First-principles data

r2SCAN meta-GGA predicts that GeSiON2 (space group P21, no. 4) has a C46 of 33.7 GPa.

r2SCAN meta-GGA gives PtSnSe (space group Pca21) a C11 of 220 GPa, a C12 of 67.1 GPa, a C13 of 64.8 GPa, a C22 of 222 GPa, a C23 of 62.3 GPa and a C33 of 223 GPa.

r2SCAN meta-GGA predicts that ScHf2Zr (space group Imm2, no. 44) has a C44 of 54.6 GPa, a C55 of 57.1 GPa and a C66 of 53.2 GPa.

r2SCAN meta-GGA predicts that LaScO2Te (space group Cmcm, no. 63) (remark: elastically unstable) has a C44 of 0.6 GPa, a C55 of 64.6 GPa and a C66 of -9.7 GPa.

r2SCAN meta-GGA predicts that CuTi4S8 (space group F-43m, no. 216) has a C11 of 112 GPa, a C12 of 56.2 GPa and a C44 of 43.4 GPa.

r2SCAN meta-GGA predicts that SrLa2O4 (space group Cmcm, no. 63) has a C11 of 196 GPa, a C12 of 60.8 GPa, a C13 of 48.4 GPa, a C22 of 189 GPa, a C23 of 81.6 GPa and a C33 of 145 GPa.

r2SCAN meta-GGA gives Y2SiO5 (yttrium oxyorthosilicate) (space group Pnma, no. 62) a C44 of 110 GPa, a C55 of 80.0 GPa and a C66 of 101 GPa.

r2SCAN+rVV10 predicts that C20H30N2O6P2 (space group P-1, no. 2) has a C24 of 7.6 GPa, a C25 of 0.9 GPa, a C26 of 0.0 GPa, a C34 of 6.1 GPa, a C35 of 0.5 GPa and a C36 of 2.2 GPa.

r2SCAN meta-GGA predicts that Y4Ge3 (space group I-43d, no. 220) has a C11 of 153 GPa, a C12 of 30.6 GPa and a C44 of 38.2 GPa.

r2SCAN+rVV10 gives TaWS4 (space group Pm) a C11 of 234 GPa, a C12 of 60.5 GPa, a C13 of 8.6 GPa, a C22 of 236 GPa, a C23 of 8.4 GPa and a C33 of 52.9 GPa.

r2SCAN meta-GGA gives Sc2Mn2C3 (space group C2/m) a C46 of 13.8 GPa.

r2SCAN+rVV10 gives Cu2BeSiTe4 (space group I-42m, no. 121) a C11 of 88.7 GPa, a C12 of 48.3 GPa, a C13 of 48.1 GPa, a C33 of 91.8 GPa, a C44 of 41.9 GPa and a C66 of 41.5 GPa.